Computed values

Crystal; Symmetry; System; measured; Theory; Remark; Result
O6 Se2 Sn1; No. 14; F_{O}, crystallographic site 4e, x/a = 0.28, y/b = 0.16, z/c = 0.2; -; DD-RSH-CAM; -; "E(+/0) - E_VBM 3.40 eV; E_CBM - E(+/0) 3.35 eV; E(0/−) - E_VBM 4.95 eV; E_CBM - E(0/−) 1.79 eV"
GeO2; P21/c; -; -; HSE06; -; lowest optical phonon frequency at Γ (imaginary shown as negative) 28.60 cm^-1
LaScSbTe; R3m; on the lattice of LaYSbTe; -; r2SCAN; -; bulk resistivity at room temperature 32 μΩ cm
C18H28N2Si2; No. 2; -; -; r2SCAN+rVV10; -; electron effective mass 7.20 m_0
Ni2 Sn1 Zn1; No. 225; -; -; r2SCAN; metallic, and in good metals electrons carry most of the heat; "bulk-to-shear modulus ratio 3.81; speed of longitudinal sound waves 4.76 km s⁻¹; transverse elastic wave velocity vt 2.10 km s⁻¹; average sound speed v_avg 2.37 km s⁻¹; Debye temperature θD 297 K; amorphous limit of the lattice thermal conductivity 0.88 W m-1 K-1"
ordered Ge0.25Sn0.625Si0.125; No. 35; (001)-plane biaxial strain: +3%; -; GFN1-xTB (tight binding); doubtful: it relaxed to a cell whose proportions differ from the given one's by over 8%; lowest optical phonon frequency at Γ (imaginary shown as negative) 22.31 cm^-1
C12H15F3N4O2Sn; P-1; -; -; r2SCAN+rVV10; -; "nearest-neighbour C–H distance 1.08 Å; nearest-neighbour C–O distance 1.22 Å; nearest-neighbour C–N distance 1.34 Å; nearest-neighbour Sn–F distance 1.94 Å"
InVO4-I; -; conduction electrons; -; r2SCAN + SOC; -; "300 K Seebeck coefficient when doped to 1e+18 carriers per cubic centimeter -672 μV K⁻¹; 300 K Seebeck coefficient when doped to 1e+19 carriers per cubic centimeter -474 μV K⁻¹; 300 K Seebeck coefficient when doped to 1e+20 carriers per cubic centimeter -279 μV K⁻¹; 300 K Seebeck coefficient when doped to 1e+21 carriers per cubic centimeter -97 μV K⁻¹"
Ir1 Se4 Sn1; No. 12; (100)-plane biaxial strain: +0.8%; -; rVV10; without LO-TO splitting; highest-frequency Γ mode without LO–TO splitting 198 cm^-1
Pt2CoGe; Fmmm; -; -; r2SCAN + SOC; -; magnetic anisotropy constant K 1.00 MJ/m³
coesite (SiO2); C2/c; +0.5% biaxial strain in the (010) plane; unstrained SiO2 (amorphous, quartz glass): static permittivity = 3.8; PBEsol; -; ε(0) 5
La20Al20O60 glass; -; Pb_{Al}; -; HSE06; "this method missed its lab check; a learned potential made the glass"; "standard deviation over sites of the vertical charge transition level above the VBM, charge +1 to 0 0.14 eV; standard deviation over sites of the vertical charge transition level above the VBM, charge 0 to +1 0.24 eV; standard deviation over sites of the vertical charge transition level above the VBM, charge 0 to -1 0.27 eV; standard deviation over sites of the vertical charge transition level above the VBM, charge -1 to 0 0.14 eV"